Calculated properties

We ran r²SCAN on RaBaCuInS4 [P21/c] (no spin) and found that its density ρ is 5.24 g cm⁻³ and its cohesive energy (E_coh) is 4.20 eV atom⁻¹. When BiSb3S2Se2Te2 [Cm] is calculated with r2SCAN+D3(BJ), the density ρ is 6.111 g cm⁻³, the average nearest-neighbour interatomic distance is 2.832 Å, the a-axis lattice constant is 19.80 Å, the b is 4.092 Å, the c-axis lattice parameter is 7.092 Å and the cell angle beta (conventional cell) is 96.08 deg. When RbMnZnAs2 [P42/mmc] is calculated with r²SCAN, the density ρ is 4.81 g cm⁻³, the signed distance to the hull of all other phases (positive above) is -18 meV per atom, the cohesive energy (E_coh) is 2.79 eV atom⁻¹ and the density of states at the Fermi energy is 0.24 per eV per atom. When AuGaSiO5 [C2/m] is calculated with r²SCAN, the density ρ is 6.07 g cm⁻³, the signed distance to the hull of all other phases (positive above) is 80 meV per atom and the cohesive energy (E_coh) is 4.89 eV atom⁻¹. When Cd4ZnO5 [I-4] is calculated with r²SCAN, the density ρ is 6.47 g cm⁻³, the signed distance to the hull of all other phases (positive above) is 81 meV per atom and the cohesive energy (E_coh) is 3.25 eV atom⁻¹. When MoAl5 [P6322] (no spin) is calculated with r²SCAN, the density ρ is 4.22 g cm⁻³, the cohesive energy (E_coh) is 4.20 eV atom⁻¹ and the density of states at the Fermi energy is 0.159 per eV per atom. As measured, MoAl5 (phase not stated) has a density of 3.981 g/cm³ (X-ray). When Sr4Pd2Au [R3m] (R3m order with 75% unlike pairs) is calculated with r²SCAN, the density ρ is 5.955 g cm⁻³, the average nearest-neighbour interatomic distance is 3.220 Å, the a-axis lattice constant is 5.299 Å and the c-axis lattice parameter is 52.30 Å. When V2CrC2 [Cmc21] is calculated with r²SCAN, the density ρ is 6.253 g cm⁻³, the average nearest-neighbour interatomic distance is 1.986 Å, the a-axis lattice constant is 2.890 Å, the c-axis lattice parameter is 7.055 Å, the average distance from Cr to its 4 nearest neighbors is 2.080 Å and the average distance from V to its 4 nearest neighbors is 2.054 Å. We ran r²SCAN on barium cuprate (BaCuO2) [Cmcm] and found that its density ρ is 5.97 g cm⁻³, its signed distance to the hull of all other phases (positive above) is 21 meV per atom and its cohesive energy (E_coh) is 4.75 eV atom⁻¹. When amorphous 64HfO2–27ZrO2–9SiO2 (mol%) is calculated with r2SCAN+rVV10 (remark: a learned potential made the glass), the density ρ is 7.900 g cm⁻³, the Young's modulus E is 135.108 GPa, the cation coordination number (mean) is 6.305, the bond length (mean) is 2.086 Å and the formation energy is -3.637 eV atom⁻¹. We ran r²SCAN on Ni2NbSi [Pmn21] and found that its density ρ is 7.81 g cm⁻³, its signed distance to the hull of all other phases (positive above) is 85 meV per atom, its cohesive energy (E_coh) is 5.65 eV atom⁻¹ and its density of states at the Fermi energy is 0.57 per eV per atom. When LaNi3Si [P4mm] is calculated with r²SCAN, the density ρ is 7.23 g cm⁻³. When CsB2C4N [Amm2] is calculated with r2SCAN+rVV10, the density ρ is 3.08 g cm⁻³, the signed distance to the hull of all other phases (positive above) is -7 meV per atom and the cohesive energy (E_coh) is 6.62 eV atom⁻¹. When Ca2Nb3Ge4 [P21/c] is calculated with r²SCAN, the density ρ is 6.25 g cm⁻³, the cohesive energy (E_coh) is 4.90 eV atom⁻¹ and the density of states at the Fermi energy is 0.556 per eV per atom. When Th3Mo2Os5 [R-3m] is calculated with r²SCAN, the density ρ is 15.93 g cm⁻³, the signed distance to the hull of all other phases (positive above) is 133 meV per atom and the cohesive energy (E_coh) is 7.05 eV atom⁻¹. When Cr3Rh [Pm-3m] is calculated with r²SCAN, the density ρ is 8.868 g cm⁻³, the average nearest-neighbour interatomic distance is 2.578 Å, the a-axis lattice constant is 3.646 Å and the mean distance between the chromium site and the 12 closest atoms is 2.578 Å. When amorphous As28S51Se21 is calculated with r2SCAN+rVV10 (remark: a learned potential made the glass), the density ρ is 3.246 g cm⁻³, the Young's modulus E is 13.563 GPa, the mean coordination number ⟨r⟩ is 2.280, the bond length (mean) is 2.277 Å and the formation energy is -0.007 eV atom⁻¹. When germanium monoxide (GeO) [P21/m] is calculated with rVV10, the density ρ is 4.513 g cm⁻³, the average nearest-neighbour interatomic distance is 1.997 Å, the a-axis lattice constant is 3.576 Å, the b is 3.194 Å, the c-axis lattice parameter is 5.713 Å and the cell angle beta (conventional cell) is 92.07 deg. When amorphous 15.6La2O3–84.4TeO2 (mol%) is calculated with r2SCAN+rVV10 (remark: a learned potential made the glass), the density ρ is 5.55 g cm⁻³. We ran r2SCAN+U on FeCrTeO6 [P42nm] and found that its density ρ is 5.76 g cm⁻³ and its signed distance to the hull of all other phases (positive above) is 2 meV per atom. When amorphous Ge49Si14Te37 is calculated with r2SCAN+rVV10 (remark: a learned potential made the glass), the density ρ is 5.035 g cm⁻³, the Young's modulus E is 41.7 GPa, the mean coordination number ⟨r⟩ is 3.26, the bond length (mean) is 2.556 Å and the formation energy is 0.0944 eV atom⁻¹. When LaRuAuGe2 [P4/nmm] is calculated with r²SCAN, the density ρ is 9.74 g cm⁻³, the signed distance to the hull of all other phases (positive above) is 96 meV per atom, the cohesive energy (E_coh) is 4.89 eV atom⁻¹ and the density of states at the Fermi energy is 0.63 per eV per atom. We ran r²SCAN on ZnPdScF7 [P-1] and found that its density ρ is 4.50 g cm⁻³, its signed distance to the hull of all other phases (positive above) is 32 meV per atom and its cohesive energy (E_coh) is 4.45 eV atom⁻¹. We ran r²SCAN on MgV2B6 [R-3m] and found that its density ρ is 4.34 g cm⁻³, its signed distance to the hull of all other phases (positive above) is -21 meV per atom, its cohesive energy (E_coh) is 5.95 eV atom⁻¹ and its density of states at the Fermi energy is 0.11 per eV per atom.